We ran DFT-HSE06 on strontium zinc tungstate (Fm-3m) and found that its clamped-ion dielectric permittivity ε(∞) is 4.12, its optical index n is 2.03, its birefringence magnitude is 0.000, its sub-bandgap reflectance is 0.116 and its electronic polarizability is 15.3 Å³ per formula unit.
When CdPO<sub>2</sub>F (P2<sub>1</sub>/m) is calculated with HSE06+D3, the density ρ is 4.517 g/cm^3, the mean nearest-neighbour distance is 1.855 Å, the lattice parameter a is 5.835 Å, the b is 3.768 Å, the c is 6.753 Å and the conventional unit cell angle β is 105.7 °.